Crystal & Space group & System & Theory & Remark & Result \\
\hline
MoTa$_4$Se$_9$S & No. 160 & - & r2SCAN+rVV10 & - & magnetisation 0.10 T; spin polarisation at Fermi level -39 % \\
BiLaO$_2$Te & No. 139 & random substitutional alloy & r2SCAN & - & mixing energy 7.6 meV/atom; interaction parameter 0.076 eV per shared site; density 7.87 g/cm³; volume above Vegard's law 0.1 % \\
Ag$_2$YAl & No. 225 & - & rSCAN & - & computed band gap 0.00 eV \\
IrSnCuS$_4$ & No. 74 & n-type carriers & r2SCAN+SOC & The undoped crystal's own electrons and holes change the coefficient by 10 μV/K or more up to 10¹⁸ per cm³ at 900 K, and the second set's often at heavier doping and lower temperature too. Those values hang on the gap, and on giving electrons and holes the same relaxation time. r2SCAN usually makes a gap too narrow. HSE06 gives these bands a gap of 1.54 eV & Seebeck coefficient at 900 K (doping 1e+18 per cm³) -508 μV/K; Seebeck coefficient at 900 K (doping 1e+19 per cm³) -384 μV/K; Seebeck coefficient at 900 K (doping 1e+20 per cm³) -212 μV/K; Seebeck coefficient at 900 K (doping 1e+21 per cm³) -112 μV/K \\